Simulation summary

crystal  symmetry  functional  result
TbCd3  Cmcm, #63  DFT (r2SCAN)  interband ε2 (0.5 eV) 63; interband ε2 (0.75 eV) 46; interband ε2 (1 eV) 33; interband ε2 (1.25 eV) 30; interband ε2 (1.5 eV) 24; interband ε2 (2 eV) 14
NiGeTe  Pmn21  DFT (r2SCAN)  interband ε2 (3 eV) 19; interband ε2 (5 eV) 7.6
Ba2AuIn3Ga4  P-4m2, #115  DFT (r2SCAN)  interband ε2 (0.5 eV) 66; interband ε2 (0.75 eV) 35; interband ε2 (1 eV) 24; interband ε2 (1.25 eV) 19; interband ε2 (1.5 eV) 25; interband ε2 (2 eV) 23
Mg14InBi  P-6m2  DFT (r2SCAN)  interband ε2 (3 eV) 4.6; interband ε2 (5 eV) 0.93
Ni2RhPt  I-4m2, #119  DFT (r2SCAN)  interband ε2 (3 eV) 15; interband ε2 (5 eV) 6.1
Sc4GeAs2P  P2/m, #10  DFT (r2SCAN)  interband ε2 (0.5 eV) 29; interband ε2 (0.75 eV) 28; interband ε2 (1 eV) 21; interband ε2 (1.25 eV) 15; interband ε2 (1.5 eV) 12; interband ε2 (2 eV) 9.7
Ac2HgO2  I4/mmm, #139  r²SCAN+rVV10  interband ε2 (3 eV) 1.8; interband ε2 (5 eV) 4.8
SrPdAgSb2  I-4m2, #119  r²SCAN+rVV10  interband ε2 (0.5 eV) 11; interband ε2 (0.75 eV) 13; interband ε2 (1 eV) 13; interband ε2 (1.25 eV) 24; interband ε2 (1.5 eV) 20; interband ε2 (2 eV) 11
CaLa2Rh2  P4/mbm, #127  DFT (r2SCAN)  interband ε2 (3 eV) 14; interband ε2 (5 eV) 4.8
Y6Sn2AsTe3  C2/m, #12  r²SCAN+rVV10  interband ε2 (3 eV) 8.6; interband ε2 (5 eV) 9.0
Y3Ru2Si4  C2/m, #12  DFT (r2SCAN)  interband ε2 (3 eV) 12; interband ε2 (5 eV) 8.7
La4PdZn  F-43m  DFT (r2SCAN)  interband ε2 (3 eV) 7.9; interband ε2 (5 eV) 6.3
Y2MgRu  Pnma  DFT (r2SCAN)  interband ε2 (3 eV) 12; interband ε2 (5 eV) 4.9
Ba2RhBi6  P-3m1  r²SCAN+rVV10  interband ε2 (0.5 eV) 83; interband ε2 (0.75 eV) 57; interband ε2 (1 eV) 34; interband ε2 (1.25 eV) 31; interband ε2 (1.5 eV) 26; interband ε2 (2 eV) 22
TiW2Mn  F-43m, #216  DFT (r2SCAN)  interband ε2 (3 eV) 18; interband ε2 (5 eV) 16
Mg2Pd4AuTe  R-3m, #166  DFT (r2SCAN)  interband ε2 (0.5 eV) 52; interband ε2 (0.75 eV) 47; interband ε2 (1 eV) 30; interband ε2 (1.25 eV) 18; interband ε2 (1.5 eV) 16; interband ε2 (2 eV) 12
MnB  I41/amd, #141  DFT (r2SCAN)  interband ε2 (0.5 eV) 49; interband ε2 (0.75 eV) 38; interband ε2 (1 eV) 34; interband ε2 (1.25 eV) 33; interband ε2 (1.5 eV) 28; interband ε2 (2 eV) 24
V4W2Al3  P-1  DFT (r2SCAN)  interband ε2 (0.5 eV) 82; interband ε2 (0.75 eV) 56; interband ε2 (1 eV) 40; interband ε2 (1.25 eV) 31; interband ε2 (1.5 eV) 28; interband ε2 (2 eV) 24
LaMgCuAg  F-43m  DFT (r2SCAN)  interband ε2 (0.5 eV) 29; interband ε2 (0.75 eV) 30; interband ε2 (1 eV) 27; interband ε2 (1.25 eV) 18; interband ε2 (1.5 eV) 20; interband ε2 (2 eV) 15
YCu2Se3  C2/m, #12  DFT (r2SCAN)  interband ε2 (0.5 eV) 22; interband ε2 (0.75 eV) 7.9; interband ε2 (1 eV) 3.1; interband ε2 (1.25 eV) 2.7; interband ε2 (1.5 eV) 2.3; interband ε2 (2 eV) 1.3
LaIr3P  I4mm, #107  DFT (r2SCAN)  interband ε2 (3 eV) 16; interband ε2 (5 eV) 8.1
La3Au4Si4  Immm, #71  DFT (r2SCAN)  interband ε2 (0.5 eV) 52; interband ε2 (0.75 eV) 38; interband ε2 (1 eV) 26; interband ε2 (1.25 eV) 23; interband ε2 (1.5 eV) 15; interband ε2 (2 eV) 16
TiV3Zn2C2  P3m1, #156  DFT (r2SCAN)  interband ε2 (0.5 eV) 48; interband ε2 (0.75 eV) 44; interband ε2 (1 eV) 36; interband ε2 (1.25 eV) 30; interband ε2 (1.5 eV) 25; interband ε2 (2 eV) 22
Nb3CSe3  P21/m, #11  DFT (r2SCAN)  interband ε2 (3 eV) 9.7; interband ε2 (5 eV) 12
half-Heusler TiNiSb  -  DFT (r2SCAN)  interband ε2 (0.5 eV) 38; interband ε2 (0.75 eV) 12; interband ε2 (1 eV) 5.4; interband ε2 (1.25 eV) 4.0; interband ε2 (1.5 eV) 5.8; interband ε2 (2 eV) 11
SrCu3Al2  Cmcm, #63  DFT (r2SCAN)  interband ε2 (0.5 eV) 85; interband ε2 (0.75 eV) 39; interband ε2 (1 eV) 32; interband ε2 (1.25 eV) 26; interband ε2 (1.5 eV) 22; interband ε2 (2 eV) 17
ZrCrB  P4/nmm, #129  DFT (r2SCAN)  interband ε2 (0.5 eV) 25; interband ε2 (0.75 eV) 32; interband ε2 (1 eV) 44; interband ε2 (1.25 eV) 39; interband ε2 (1.5 eV) 33; interband ε2 (2 eV) 28
Y3ScAs4  Cmmm, #65  DFT (r2SCAN)  interband ε2 (0.5 eV) 1.5; interband ε2 (0.75 eV) 0.26; interband ε2 (1 eV) 4.2; interband ε2 (1.25 eV) 12; interband ε2 (1.5 eV) 14; interband ε2 (2 eV) 11
LaPdGa4  Cmcm  DFT (r2SCAN)  interband ε2 (0.5 eV) 89; interband ε2 (0.75 eV) 64; interband ε2 (1 eV) 46; interband ε2 (1.25 eV) 42; interband ε2 (1.5 eV) 36; interband ε2 (2 eV) 25
BaMg3  Fm-3m, #225  DFT (r2SCAN)  interband ε2 (0.5 eV) 48; interband ε2 (0.75 eV) 33; interband ε2 (1 eV) 25; interband ε2 (1.25 eV) 21; interband ε2 (1.5 eV) 25; interband ε2 (2 eV) 22
Al11S16  P-4m2, #115  DFT (r2SCAN)  interband ε2 (3 eV) 0.48; interband ε2 (5 eV) 3.5
TiNbRhAu  P4mm, #99  DFT (r2SCAN)  interband ε2 (3 eV) 16; interband ε2 (5 eV) 10